Computed values

- MgNiPt2O6 (R3), temperature: 300, mass of: Mg, mass: 58.7: Boltzmann equation in r2SCAN+U, with Mg's mass set to 58.7 (remark: without scattering by spins) lattice thermal conductivity along the b axis at 300 K (BTE, r2SCAN+U) with the atomic mass of one element modified 23.19 W m-1 K-1, κ_ph ∥ c (300 K, phonon BTE, r2SCAN+U, mass of one atomic species changed) 13.74 W m-1 K-1
- WBO3 (R-3c, #167), temperature: 300, mass of: W, mass: 52.0: Boltzmann equation in r2SCAN+U, with W's mass set to 52 (remark: without scattering by spins) lattice thermal conductivity along the b axis at 300 K (BTE, r2SCAN+U) with the atomic mass of one element modified 40.95 W m-1 K-1, κ_ph ∥ c (300 K, phonon BTE, r2SCAN+U, mass of one atomic species changed) 39.26 W m-1 K-1